First-principles data

| formula | symmetry | method | reflectance (450 nm) [%] | reflectance (550 nm) [%] | reflectance (633 nm) [%] | reflectance (650 nm) [%] |
|---|---|---|---|---|---|---|
| ZnPtNi₂ | I-4m2, tetragonal | r2SCAN meta-GGA | 62 | 66 | 67 | 67 |